Computed values

- monoclinic barium zinc oxide (Ba2ZnO3) in C2/c, no. 15: derived from the RPA on the volume (on r2SCAN's orbitals) RPA mass density 6.17 g/cc